DFT results

Fe$_{2}$Mn$_{2}$O$_{9}$Tc$_{2}$ (P$\bar{3}$c1) | r²SCAN | total spin moment per formula unit: 0.00 μB